formula, symmetry, functional, remark, result
Ti6Tl2O, "Fm-3m, No. 225", GGA-PBEsol, -, unit cell volume 568.8 Å³; number of atoms in the cell 36
Pd7Te, Fm-3m, r²SCAN, -, cell volume 501.4 Å³; number of formula units Z 4
Nb6RhGa, "Pm-3, No. 200", HSE03, -, unit cell volume 135.7 Å³; number of formula units Z 1; volume per atom 16.96 Å³
ordered Ta0.5Nb0.5WS4, "Pmm2, No. 25", PBE+D3(BJ), -, unit cell volume 216.4 Å³; number of atoms in the cell 12; volume per atom 18.03 Å³
KInCr2O8, "R-3, No. 148", r²SCAN, -, "unit-cell volume (hexagonal axes, 36 atoms) 515.5 Å³"
L12-ordered Cu3Ag, -, GGA-PBEsol, -, volume of the conventional unit cell 50.90 Å³; number of atoms in the cell 4; volume per atom 12.73 Å³
CuAl3As2Se2, "P-4m2, No. 115", r²SCAN, -, cell volume V (Z = 1) 177.8 Å³
TiMn2NbO8, Cmmm, r²SCAN, not the ground state, cell volume 249.3 Å³; number of atoms in the cell 24
Sc2CoInC, "P4/mmm, No. 123", r²SCAN, -, unit cell volume 80.80 Å³; number of atoms in the cell 5
TaWMo2P4, "Fmm2, No. 42", r²SCAN, -, volume of the conventional unit cell 472.2 Å³; number of formula units Z 4
Ga3AlO6, R3, DFT-LDA, -, conventional cell volume (hexagonal axes) 281.0 Å³; number of formula units Z 3
AlB2-type yttrium disilicide, -, MS2, -, unit cell volume (Z = 1) 56.54 Å³; volume per atom 18.85 Å³
CuHg2GaTe3S, Cm, HSEsol, -, unit-cell volume 444.2 Å³; number of atoms in the cell 16; volume per atom 27.76 Å³
Pb3(SeO3)2I2, "C2/c, No. 15", r²SCAN, -, unit cell volume 1143 Å³; number of atoms in the cell 52
Sc3Ti3In2, Pm, r²SCAN, -, volume of the conventional unit cell (8 atoms) 167.4 Å³
SrZn2N2, "P2/m, No. 10", optB88-vdW, -, unit cell volume 75.27 Å³; number of formula units Z 1
orthorhombic NaH2N, -, GGA-PBEsol, -, unit cell volume (64 atoms) 720.5 Å³; volume per atom 11.26 Å³
Cs2CaS2, "Ibam, No. 72", GGA-PBEsol, -, cell volume V 729.2 Å³; number of formula units Z 4
calcite calcium carbonate, -, r²SCAN, -, "volume of the conventional unit cell (hexagonal axes, 30 atoms) 367.8 Å³; volume per atom 12.26 Å³"
cubic Laves phase SrIr2, -, DFT-LDA, -, cell volume (Z = 8) 435.9 Å³; volume per atom 18.16 Å³
Pt2GeTe, P3m1, r²SCAN, -, cell volume V (4 atoms) 87.24 Å³; volume per atom 21.81 Å³
KNbO3, Amm2, MACE-MPA-0 (machine-learned potential), -, volume of the unit cell (Z = 2) 137.5 Å³
Ag2HgSnTeSe3, "Cm, No. 8", r²SCAN+rVV10, -, volume of the unit cell 462.7 Å³; number of formula units Z 2; volume per atom 28.92 Å³
(C2H3N3)2(I2), "P-1, No. 2", r²SCAN+D4, -, cell volume (Z = 1) 255.4 Å³